compound & symmetry & method & remark & elastic constant C11 [GPa] & elastic constant C12 [GPa] & elastic constant C13 [GPa] & elastic constant C33 [GPa] & elastic constant C44 [GPa] \\
\hline
rhombohedral HgPb$_{4}$STe$_{4}$ & R3m, No. 160 & PET-OMAD-S (machine-learned potential) & doubtful: the cell is unstable against strain in DFT & 45.49 & 49.20 & 36.71 & 59.52 & -5.33 \\